Calculated properties

PbCdO3 in R3c by r2SCAN+rVV10 => net magnetic moment μ 0.00 Bohr magnetons per atom